DFT results

Al substituting for Si at the NiSi(100)/Si(111) interface, 1.3×10¹⁴ atoms/cm²
functional: HSE06
remark: the contact is strongly strained; an idealized interface; the same calculation in r2SCAN failed its lab check
energy of the substitutional solute deep inside the Si region, relative to the primary interface site: 1.79 eV
dopant energy on the Si lattice site in the third Si atomic layer from the interface, relative to the primary interface site: 0.99 eV
solute energy relative to the main interface site (substituted for Si, second atomic layer on the NiSi side): 0.00 eV
site energy for Si-site substitution in the third atomic plane of NiSi (referenced to the main interfacial site): 0.12 eV
ΔE (substituting for Si in bulk NiSi, relative to the main interface site): 0.44 eV

Pt substituting for Ni at the NiSi₀.₅Ge₀.₅(010)/Si₀.₅Ge₀.₅(001) interface, 1.62×10¹⁴ atoms/cm²
functional: r²SCAN
remark: an idealized interface; this method failed its lab check
ΔE (substituting for Si in bulk Si₀.₅Ge₀.₅, relative to the main interface site): 1.76 eV
ΔE (substituting for Ge in bulk Si₀.₅Ge₀.₅, relative to the main interface site): 1.71 eV
solute energy relative to the main interface site (substituted for Ni, second atomic layer on the NiSi₀.₅Ge₀.₅ side): 0.00 eV
site energy for Ni-site substitution in the third atomic plane of NiSi₀.₅Ge₀.₅ (referenced to the main interfacial site): 0.40 eV
ΔE (substituting for Ni in bulk NiSi₀.₅Ge₀.₅, relative to the main interface site): 0.37 eV